We ran r2SCAN on LaCu4Si3 (P4/mmm) and found that its unit cell volume (Z = 1) is 126.3 Å³ and its volume per atom is 15.79 Å³.

When the vanadium palladium antimonide V3PdSb3 (P-1, no. 2) is calculated with r2SCAN+rVV10, the unit cell volume is 268.1 Å³ and the number of atoms in the cell is 14.